BaAgIrF6 [P312] by r2SCAN => in-plane electron effective mass m*ab 0.60 mₑ, conduction-band effective mass along c 0.66 mₑ
Cs2NaBi [Cmcm] by r2SCAN+rVV10 => conduction-band effective mass along c 0.16 mₑ, me*[100] 0.17 mₑ, b-axis electron effective mass 0.19 mₑ
NaTlOsCl6 [C2] by r2SCAN+rVV10 => electron effective mass along a direction 21° from [10−1] 9.0 mₑ, electron effective mass along a direction 17° from [101] 11 mₑ, b-axis electron effective mass 12 mₑ
CsCrSnSe4 [Pm] by r2SCAN+rVV10 => me*[100] 0.33 mₑ, b-axis electron effective mass 0.51 mₑ, conduction-band effective mass normal to the (001) plane 6.5 mₑ
YHTe [P-6m2] by r2SCAN => in-plane electron effective mass m*ab 0.53 mₑ, conduction-band effective mass along c 0.78 mₑ
KBaAsS3 [P2_1/c] by r2SCAN+rVV10 => electron effective mass along a direction 4° from [10−1] 1.2 mₑ, b-axis electron effective mass 2.3 mₑ, electron effective mass along a direction 4° from [101] 4.0 mₑ
C4H5NO3 [P2_12_12_1] by r2SCAN+rVV10 => conduction-band effective mass along c 12 mₑ
C5H10Br2O2 [P21/c] by r2SCAN+rVV10 => effective electron mass at 20° to the c direction 2.2 mₑ, mn* at 20° to the bc-plane normal 3.3 mₑ, b-axis electron effective mass 3.9 mₑ